First-principles data

crystal  space group  method  total magnetic moment [μB/formula unit]
Li₂FeGaF₇  Imma  r2SCAN  0.00
barium ditelluride (BaTe₂)  I4/mcm  PBE  0.00